Simulation summary

| Crystal | Symmetry | Theory | Result |
|---|---|---|---|
| Au7Ba2Sn | P-4m2, No. 115 | DFT (r2SCAN) | convex hull distance ΔE_hull 41 meV per atom; cohesion energy 3.66 eV per atom; D(E_F) 0.39 per eV per atom; band-structure Sommerfeld coefficient γ_band 9.3 mJ/(mol K²); theoretical density 11.88 g/cm3; SOC-corrected formation energy -0.526 eV per atom |
| N6YZr4 | Cmcm, No. 63 | DFT (r2SCAN) | convex hull distance ΔE_hull 0.0 meV per atom; cohesion energy 6.97 eV per atom; D(E_F) 0.11 per eV per atom; band-structure Sommerfeld coefficient γ_band 2.9 mJ/(mol K²); theoretical density 6.36 g/cm3 |
| GeIn2Po | I-42d, No. 122 | r2SCAN+rVV10 | convex hull distance ΔE_hull 23 meV per atom; cohesion energy 3.07 eV per atom; D(E_F) 0.003 per eV per atom; band-structure Sommerfeld coefficient γ_band 0.024 mJ/(mol K²); theoretical density 6.32 g/cm3; SOC-corrected formation energy -0.085 eV per atom |
| YCu2Se3 | C2/m | DFT (r2SCAN) | convex hull distance ΔE_hull 90 meV per atom; cohesion energy 4.19 eV per atom; D(E_F) 0.63 per eV per atom; band-structure Sommerfeld coefficient γ_band 8.94 mJ/(mol K²); theoretical density 5.45 g/cm3 |
| Ga2O6Ti7 | C2/m, No. 12 | DFT (r2SCAN) | convex hull distance ΔE_hull 0.0 meV per atom; cohesion energy 6.05 eV per atom; D(E_F) 0.33 per eV per atom; band-structure Sommerfeld coefficient γ_band 11.7 mJ/(mol K²); theoretical density 5.34 g/cm3 |
| Sr2InN | Cmcm | r2SCAN+rVV10 | convex hull distance ΔE_hull 20 meV per atom; cohesion energy 3.52 eV per atom; D(E_F) 0.37 per eV per atom; band-structure Sommerfeld coefficient γ_band 3.44 mJ/(mol K²); theoretical density 4.92 g/cm3 |
| Ga2IrY8 | C2/m, No. 12 | DFT (r2SCAN) | convex hull distance ΔE_hull 73 meV per atom; cohesion energy 4.60 eV per atom; D(E_F) 0.64 per eV per atom; band-structure Sommerfeld coefficient γ_band 16.7 mJ/(mol K²); theoretical density 5.86 g/cm3; SOC-corrected formation energy -0.439 eV per atom |
| CaLa2CBi | P4/mmm | r2SCAN+rVV10 | convex hull distance ΔE_hull 30 meV per atom; cohesion energy 4.83 eV per atom; D(E_F) 0.48 per eV per atom; band-structure Sommerfeld coefficient γ_band 5.60 mJ/(mol K²); theoretical density 6.57 g/cm3; SOC-corrected formation energy -0.632 eV per atom |